DFT results

crystal  space group  theory  result
Ca3ZnCoO6  C2/c, No. 15  r2SCAN+U shifted to the HSE06 gap  refractive index at 589 nm (at 23° from c) 2.20; refractive index at 589 nm (along b) 2.25; refractive index at 589 nm (at 25° from a) 2.34
TlBiP2S7  P21/c, No. 14  r2SCAN shifted to the HSE06 gap+SOC  refractive index at 589 nm (at 4° from a) 2.83; refractive index at 589 nm (along b) 2.86; refractive index at 589 nm (nearly perpendicular to the ab plane) 2.99
Rb3TlS3  C2/m, No. 12  r2SCAN+rVV10 shifted to the HSE06 gap  refractive index at 589 nm (at 36° from a) 2.01; refractive index at 589 nm (along b) 2.16; refractive index at 589 nm (at 46° from c) 2.17
AgCrF6  P-1, No. 2  r2SCAN+U shifted to the HSE06 gap  refractive index at 589 nm (at 54° from b) 1.98; refractive index at 589 nm (at 39° from c) 2.11; refractive index at 589 nm (at 50° from a) 2.27
Co3Mn5O16  Cm, No. 8  r2SCAN+U shifted to the HSE06 gap  refractive index at 589 nm (at 24° from c) 2.84; refractive index at 589 nm (along b) 3.02; refractive index at 589 nm (at 25° from a) 3.02
K2Cu(CO3)2  Fdd2  r2SCAN shifted to the HSE06 gap  refractive index at 589 nm (along a) 1.54; refractive index at 589 nm (along b) 1.73; refractive index at 589 nm (along c) 1.60
CsUH2Cl8  P-1  r2SCAN+rVV10 shifted to the HSE06 gap  refractive index at 589 nm (at 28° from a) 1.73; refractive index at 589 nm (at 26° from b) 1.74; refractive index at 589 nm (at 29° from c) 1.79
BaPtS6  P-1, No. 2  r2SCAN+rVV10 shifted to the HSE06 gap  refractive index at 589 nm (at 26° from b) 2.24; refractive index at 589 nm (at 19° from a) 2.57; refractive index at 589 nm (at 16° from c) 2.85
TlI3  R-3m  r2SCAN+rVV10 shifted to the HSE06 gap  refractive index at 589 nm (across c) 2.41; refractive index at 589 nm (along c) 4.45
Cr2S2IBr  Pmm2, No. 25  r2SCAN+rVV10 shifted to the HSE06 gap  refractive index at 589 nm (along a) 3.10; refractive index at 589 nm (along b) 3.54; refractive index at 589 nm (along c) 2.80
GaAsO3  R3m, No. 160  r2SCAN shifted to the HSE06 gap  refractive index at 589 nm (across c) 1.97; refractive index at 589 nm (along c) 1.93
AlPo  P63/mmc, No. 194  r2SCAN shifted to the HSE06 gap+SOC  refractive index at 589 nm (across c) 3.91; refractive index at 589 nm (along c) 3.36
Y4Ga2O9  P21/c, No. 14  r2SCAN shifted to the HSE06 gap  refractive index at 589 nm (at 23° from a) 1.86; refractive index at 589 nm (at 41° from c) 1.88; refractive index at 589 nm (along b) 1.89
AgScHfS4  Imma, No. 74  r2SCAN shifted to the HSE06 gap  refractive index at 589 nm (along a) 3.02; refractive index at 589 nm (along b) 2.99; refractive index at 589 nm (along c) 2.99
ZnCoO(PO4)  P-1  r2SCAN+U shifted to the HSE06 gap  refractive index at 589 nm (at 47° from b) 1.87; refractive index at 589 nm (at 34° from a) 1.94; refractive index at 589 nm (along c) 2.42
Sr2IrNbO6  P21/m, No. 11  r2SCAN shifted to the HSE06 gap  refractive index at 589 nm (along b) 2.59; refractive index at 589 nm (at 43° from a) 2.76; refractive index at 589 nm (at 43° from c) 2.88
C14H18N4O12Zn  P-1, No. 2  r2SCAN+rVV10 shifted to the HSE06 gap  refractive index at 589 nm (at 15° from c) 1.48; refractive index at 589 nm (at 28° from b) 1.82; refractive index at 589 nm (at 43° from a) 1.84
Ca2MgWO6  C2/m  r2SCAN shifted to the HSE06 gap  refractive index at 589 nm (along b) 2.09; refractive index at 589 nm (along c) 2.10; refractive index at 589 nm (perpendicular to the bc plane) 2.11
NaP2  C2/m, No. 12  r2SCAN shifted to the HSE06 gap  refractive index at 589 nm (at 33° from c) 2.60; refractive index at 589 nm (at 42° from a) 3.17; refractive index at 589 nm (along b) 3.43
C11H13NO4  P-1, No. 2  r2SCAN+rVV10 shifted to the HSE06 gap  refractive index at 589 nm (nearly perpendicular to the bc plane) 1.52; refractive index at 589 nm (at 11° from b) 1.89; refractive index at 589 nm (at 12° from c) 1.93
ScSAt  Pmmn, No. 59  r2SCAN+rVV10 shifted to the HSE06 gap  refractive index at 589 nm (along a) 2.95; refractive index at 589 nm (along b) 2.66; refractive index at 589 nm (along c) 2.67
C6H6ClNO2S  Cc, No. 9  r2SCAN+rVV10 shifted to the HSE06 gap  refractive index at 589 nm (at 20° from c) 1.57; refractive index at 589 nm (along b) 1.89; refractive index at 589 nm (at 17° from a) 1.90
LiTlPb2Br6  R3, No. 146  r2SCAN shifted to the HSE06 gap+SOC  refractive index at 589 nm (across c) 2.38; refractive index at 589 nm (along c) 2.36
MnPt2O6  P-31m, No. 162  r2SCAN shifted to the HSE06 gap  refractive index at 589 nm (across c) 3.71; refractive index at 589 nm (along c) 3.17